At the LDA+U+SOC level, stannite-type CuMn<sub>2</sub>InSe<sub>4</sub> (-2.25% biaxial strain in the (001) plane) shows a largest single-site spin moment (m<sub>max</sub>) of 4.493 μB and a highest atom-resolved orbital moment m<sub>L</sub> in absolute value of 0.007 μB. According to r2SCAN, ScPt<sub>7</sub>P<sub>2</sub> (space group I4/mmm) has an unscreened intraband plasma energy of 4.41 eV, a lowest of the three principal unscreened plasma energies of 4.28 eV, an energy of the lowest plasmon mode of 16.60 eV, a solar energy absorption of an opaque layer of 44 %, a visible light transmission (VLT) through a 10 nm film of 19 % and a hyperbolic bandwidth of 0.00 eV. According to r2SCAN+rVV10, Fm-3m Cu(111) on Fm-3m ZrB12(111) has a work of separation of 3.91 J/m², a d<sub>min</sub> (film–substrate) of 2.10 Å and a contact potential difference of -1.25 eV. At the r2SCAN level, BaSrGe<sub>3</sub> (space group Cmcm) shows a hyperbolic bandwidth of 0.00 eV and an average interband ε₂ between 800 and 2500 nm of 15.